Calculated properties

At the r²SCAN+SOC level, AgIn5Te8 (space group P-42m) (remark: The undoped crystal's own electrons and holes change the coefficient by 10 μV/K or more up to 10¹⁸ per cm³ at 600 K and up to 10¹⁹ at 900 K, and the second set's often at heavier doping and lower temperature too. Those values, of which some even have their sign reversed, hang on the gap, and on giving electrons and holes the same relaxation time. r2SCAN usually makes a gap too narrow. HSE06 gives these bands a gap of 0.90 eV) shows an intrinsic thermopower at 300 K of -578 μV/K, an intrinsic thermopower at 600 K of -371 μV/K and an intrinsic thermopower at 900 K of -274 μV/K. According to r²SCAN+SOC, conduction electrons in monoclinic β-molybdenum trioxide has a peak thermoelectric power factor per relaxation time at 300 K of 26 ×10¹⁰ W/(m K² s), a peak thermoelectric power factor per relaxation time at 600 K of 53 ×10¹⁰ W/(m K² s) and a peak thermoelectric power factor per relaxation time at 900 K of 77 ×10¹⁰ W/(m K² s).